Calculated properties

At the HISS level, rock-salt VC shows a unit cell volume of 68.24 Å³ and a number of formula units Z of 4.